Computed values

KW3O9 (space group P6/mmm) was studied in r2SCAN meta-GGA, where its volume equals 13.8 Å3/atom.